First-principles data

Sr2MnO4 (I4/mmm) by harmonic phonons (r2SCAN+U, with PBE+U's Born charges) → mean phonon frequency by r2SCAN+U 316 cm⁻¹, top of the phonon spectrum by r2SCAN+U 782 cm⁻¹, zero-point energy by r2SCAN+U 58.7 meV per atom, harmonic heat capacity at 298 K by r2SCAN+U 141.4 J/(mol K)
NiSnF6 (R-3) by harmonic phonons (r2SCAN+U, with PBE+U's Born charges) → mean phonon frequency by r2SCAN+U 294 cm⁻¹, top of the phonon spectrum by r2SCAN+U 649 cm⁻¹, zero-point energy by r2SCAN+U 54.6 meV per atom, harmonic heat capacity at 298 K by r2SCAN+U 164.8 J/(mol K)
CuCrF6 (R-3) by harmonic phonons (r2SCAN+U, with PBE+U's Born charges) → mean phonon frequency by r2SCAN+U 315 cm⁻¹, top of the phonon spectrum by r2SCAN+U 555 cm⁻¹, zero-point energy by r2SCAN+U 58.7 meV per atom, harmonic heat capacity at 298 K by r2SCAN+U 161.6 J/(mol K)